EuHfO3 (Imma, No. 74)
functional: r²SCAN shifted to the HSE06 gap
calculated onset above band gap: 0.04 eV
onset of direct absorption at 10 per μm: 3.14 eV
direct absorption at 589 nm: 0.00 per μm
efficiency of an ideal solar cell 0.5 μm thick by direct absorption: 17.4 %

Na3Tm2ScSe6 (C2/m, No. 12)
functional: r²SCAN shifted to the HSE06 gap
remark: 4f levels left out
calculated onset above band gap: 0.77 eV
onset of direct absorption at 10 per μm: 3.40 eV
direct absorption at 589 nm: 0.00 per μm
efficiency of an ideal solar cell 0.5 μm thick by direct absorption: 1.8 %

Rb2Li2PaSe4 (C2/m, No. 12)
functional: r²SCAN+rVV10 shifted to the HSE06 gap
calculated onset above band gap: 0.40 eV
onset of direct absorption at 10 per μm: 4.47 eV
direct absorption at 589 nm: 0.00 per μm
efficiency of an ideal solar cell 0.5 μm thick by direct absorption: 5.6 %

ZnInAlSe4 (I-4, No. 82)
functional: r²SCAN+rVV10 shifted to the HSE06 gap
calculated onset above band gap: 0.04 eV
onset of direct absorption at 10 per μm: 3.38 eV
direct absorption at 589 nm: 0.00 per μm
efficiency of an ideal solar cell 0.5 μm thick by direct absorption: 11.9 %